DFT results

1L-PtSe₂ contacted by Ti(11-20) by r2SCAN+rVV10 with HSE06 band edges (remark: the sheet didn't stay whole; this method failed a lab check: a barrier's change between two contacts, against spectra) => electron injection barrier 1.957 eV, hole injection barrier -0.216 eV
TiSnPt₂Se₈ in No. 12, neutral Pt-on-Se antisite defect (site 3 of 4), 24-atom cell by rev-vdW-DF2 => electronic DOS in a window of about ±0.4 eV centered on the Fermi energy 0.362 states/eV per atom